{"formula": "Rb12Au6O", "sg": "R-3, no. 148", "xc": "r2SCAN", "interstitial electron count per f.u.": 0.14}
{"formula": "epsilon-indium sulfide", "case": "O incorporated on the S sublattice (O_{S})", "xc": "HSE06", "remark": "further charges may be stable", "(+4/0) defect level above the top of the valence band [eV]": 0.52, "(+4/0) defect level below the bottom of the conduction band [eV]": 0.87}
{"formula": "MgCd3S4", "sg": "P-43m", "case": "V on Mg's site", "xc": "r²SCAN+rVV10 with HSE06 band edges", "(+2/+1) defect level above the top of the valence band [eV]": 0.31, "(+2/+1) defect level below the bottom of the conduction band [eV]": 2.38, "(+1/0) defect level above the top of the valence band [eV]": 2.14, "(+1/0) defect level below the bottom of the conduction band [eV]": 0.56}
{"formula": "Rb2Cu2TiS4", "sg": "P42/mcm, no. 132", "case": "at 300 kelvin", "xc": "r2SCAN", "frequency at 50% cumulative lattice thermal conductivity [cm-1]": 44, "frequency at 90% cumulative lattice thermal conductivity [cm-1]": 116}
{"formula": "KNiTiS3(001) surface", "sg": "P21/m, no. 11", "xc": "r2SCAN", "surface ionization energy [eV]": 5.22}
{"formula": "rubidium peroxide", "sg": "Immm, no. 71", "xc": "r2SCAN", "stiffness coefficient c11 [GPa]": 44.3, "stiffness coefficient c12 [GPa]": 20.3, "stiffness coefficient c13 [GPa]": 16.2, "stiffness coefficient c22 [GPa]": 53.3, "stiffness coefficient c23 [GPa]": 21.7, "stiffness coefficient c33 [GPa]": 55.0}
{"formula": "rubidium dodecahydro-closo-dodecaborate(110) surface", "sg": "Fm-3, no. 202", "case": "terminated by H (out of B2H3), with 2 H, B, B2H2 (out of B2H3) and B2H beneath, from the bulk band edges", "xc": "r2SCAN", "surface ionization energy [eV]": 7.58}
{"formula": "Na5CrCl8", "sg": "Cmmm", "xc": "r²SCAN+U+rVV10", "formation energy [eV atom⁻¹]": -1.89}
{"formula": "GeBi2Te4", "sg": "R-3m, no. 166", "case": "+1.5% strain along [1-100], no Poisson relaxation", "xc": "GFN1-xTB (tight binding)", "lowest zone-center optical phonon frequency (negative if imaginary) [cm-1]": -151.8}
{"formula": "SrCuScSe2S", "sg": "Cmcm, no. 63", "xc": "r2SCAN", "Pugh's ratio B/G": 1.65, "longitudinal wave velocity [km/s]": 4.79, "transverse sound velocity [km/s]": 2.77, "vm [km/s]": 3.08, "TD [K]": 329, "minimum lattice thermal conductivity κ_min [W m-1 K-1]": 0.74}
{"formula": "NaUZrSe4", "sg": "Imma, no. 74", "xc": "r²SCAN+rVV10", "minimum zirconium–selenium bond distance d_min [angstrom]": 2.71, "minimum sodium–selenium bond distance d_min [angstrom]": 2.76, "minimum uranium–selenium bond distance d_min [angstrom]": 2.89}
{"formula": "Pb2InNpBr8", "sg": "P2/m, no. 10", "xc": "r²SCAN+rVV10", "cohesive energy of the solid [eV atom⁻¹]": 3.36, "density ρ [g/cm^3]": 5.29}